Computed values

formula  space group  system  method  remark  result
Y2CaTe4  Imma  -  r2SCAN+rVV10 shifted to the HSE06 gap  -  index of refraction for a-polarized light (589 nm) 3.14; RI at 589 nm (along b) 3.08; refractive index nc at 589 nm 3.27
Co4CN  Fdd2  -  PBEsol+DMFT  -  calculated band gap Eg 0.00 eV
4H-silicon carbide  -  Si_i center  HSE06  further charges may be stable  E(4+/2+) - E_VBM 1.18 eV; E_CBM - E(4+/2+) 1.96 eV; E(2+/0) - E_VBM 2.49 eV; E_CBM - E(2+/0) 0.65 eV
Ag2SrS2  I4_1/amd  -  HSE06  -  lattice parameter along the a axis 6.160 angstrom; unit cell dimension c 12.81 angstrom; density ρ 5.021 g/cm3; mean nearest-neighbour distance 2.504 angstrom
ZnBeGe2N4  I-4  -  r2SCAN  -  maximum polar-mode LO frequency ωLO 863 cm⁻¹
La4GaSbO  Cmcm  -  r2SCAN+rVV10  -  oxygen 2p density of states at the Fermi energy per eV per oxygen atom 0.052
Sn4Li  P-6m2  (11-20)-oriented surface  r2SCAN  -  work function 3.89 eV
Ti4TaNb2  P-1  -  r2SCAN  -  calculated band gap Eg 0.00 eV
CoLaBN  P4/nmm  (100)-oriented surface, thickness t = 12.9 Å  r2SCAN  -  density of states within about 0.2 eV of the Fermi energy 0.251 states/eV per atom
Ta3Mn8Zn  P3m1  -  r2SCAN  -  elastic stiffness constant C11 222 GPa; elastic stiffness constant C12 24.6 GPa; elastic stiffness constant C13 41.8 GPa; elastic stiffness constant C33 264 GPa; elastic stiffness constant C44 82.3 GPa; elastic stiffness constant C14 4.0 GPa
Ag2SrGe2  I4/mmm  -  r2SCAN  -  high-frequency edge of the phonon DOS 232 cm⁻¹; first moment of the normalized phonon density of states 116 cm⁻¹; Debye temperature θD from the average phonon frequency 223 K; largest phonon band gap 52 cm⁻¹; zero-point energy (ZPE) 21.6 meV atom⁻¹; constant-volume specific heat capacity at 298 K 0.270 J/(g K)
Hg2MgSe3  Imm2  -  r2SCAN's bands fitted to HSE06's (with spin-orbit coupling)  -  HSE06 band gap of the underlying bands, including spin–orbit coupling 0.88 eV